{"compound": "Heusler ScCu2Ga", "space_group": "Fm-3m, cubic", "method": "r2SCAN", "density [g/cm³]": 6.97, "cohesive energy [eV/atom]": 4.06, "states at Fermi level [per eV per atom]": 0.32}
{"compound": "Na2HgBi", "space_group": "Fm-3m, cubic", "method": "r²SCAN+rVV10", "density [g/cm³]": 7.41, "energy above competing phases [meV/atom]": 62, "cohesive energy [eV/atom]": 1.70, "states at Fermi level [per eV per atom]": 0.39}